[PET-OMAD-S (machine-learned potential)] SrCuP (P63/mmc): conventional cell volume (Z = 2) = 120.4 Å³
[MACE-MPA-0 (machine-learned potential)] TaW3C2N2 (Pmm2, #25): cell volume V = 82.93 Å³, number of atoms in the cell = 8
[r²SCAN+rVV10] CuW3TeI5 (P-1): conventional cell volume (Z = 2) = 589.6 Å³, volume per atom = 29.48 Å³
[r²SCAN+rVV10] RbTaW2Se6 (P63/mcm, #193): volume of the unit cell = 520.2 Å³, number of formula units Z = 2
[DFT-r2SCAN] Cs2TiI6 (Fm-3m): volume of the unit cell = 1580 Å³, number of formula units Z = 4
[DFT-r2SCAN] La2AlS (Cmcm, #63): unit cell volume (16 atoms) = 445.1 Å³
[r²SCAN+U] Cs2MnO3 (C2, #5): unit cell volume = 535.4 Å³, number of atoms in the cell = 24
[DFT-PBEsol] AsS2 (P-3m1, #164): unit cell volume = 59.77 Å³, number of atoms in the cell = 3
[DFT-r2SCAN] Ta5Ir4Pd (P4/mmm, #123): volume of the unit cell = 158.9 Å³, number of formula units Z = 1
[DFT-PBEsol] Nb2Ni (I4/mcm): cell volume (12 atoms) = 182.9 Å³
[r²SCAN+rVV10] Cs2VAt5 (Fmm2, #42): volume of the unit cell (Z = 4) = 1606 Å³
[DFT-PBEsol] B2PSb (I-42d, #122): unit cell volume (Z = 4) = 229.5 Å³
[DFT-r2SCAN] ScTi2N3 (Immm): unit-cell volume (12 atoms) = 120.2 Å³, volume per atom = 10.02 Å³
[PET-OMat-S (machine-learned potential)] fluorite-type CuAl2: cell volume (12 atoms) = 192.3 Å³
[DFT-r2SCAN] BaCo2NbN3 (I4/mmm): cell volume V = 391.2 Å³, number of formula units Z = 4, volume per atom = 13.97 Å³
[r²SCANh] CaYH5 (P4/mmm, #123): unit cell volume (7 atoms) = 71.54 Å³
[DFT-PBEsol] Ca2CoCu2O5 (Cmmm, #65): unit cell volume (20 atoms) = 230.6 Å³
[DFT-PBE] Li4WO4 (I4/m): volume of the unit cell (18 atoms) = 189.8 Å³
[DFT-r2SCAN] Ti9Ta3Pd16 (P4/mmm, #123): volume of the conventional unit cell (Z = 1) = 438.8 Å³, volume per atom = 15.67 Å³
[DFT (LDA)] Sn3CGe2 (I-4m2, #119): unit cell volume (12 atoms) = 272.6 Å³, volume per atom = 22.72 Å³
[PBE+U] Eu2Ni2Sn (P4/mbm): conventional cell volume (10 atoms) = 224.7 Å³
[DFT-PBEsol] TiAgPt2 (P-6m2, #187): unit cell volume (Z = 1) = 61.85 Å³
[DFT-PBE] Na3As-type Na3Sb: unit cell volume = 238.6 Å³, number of formula units Z = 2
[DFT (LDA)] Ba2ZnSeO6 (Fm-3m, #225): unit-cell volume = 485.9 Å³, number of atoms in the cell = 40, volume per atom = 12.15 Å³
[SevenNet-l3i5 (machine-learned potential)] Sr2MgRhO6 (R-3, #148): volume of the conventional unit cell (hexagonal axes) = 378.2 Å³, number of formula units Z = 3, volume per atom = 12.61 Å³
[DFT-r2SCAN] ZnIn6Bi (C2/m, #12): unit cell volume (Z = 2) = 418.2 Å³
[DFT-PBEsol] La2NiLiSn4 (Amm2): volume of the unit cell (Z = 2) = 376.6 Å³, volume per atom = 23.54 Å³
[DFT-PBEsol] CaMgPH (P63mc, #186): unit cell volume = 145.8 Å³, number of atoms in the cell = 8, volume per atom = 18.22 Å³
[PET-OMat-S (machine-learned potential)] RuCoIr2Si8 (P2/m): cell volume V = 179.1 Å³, number of atoms in the cell = 12
[DFT-r2SCAN] CuSeCl7 (P1): unit cell volume = 256.9 Å³, number of atoms in the cell = 9
[r²SCAN+D3(BJ)] As2S2Se (R3m, #160): unit cell volume (hexagonal axes, Z = 3) = 315.2 Å³
[DFT-PBE] InGa3As4 (R3m, #160): cell volume (hexagonal axes) = 605.5 Å³, number of formula units Z = 3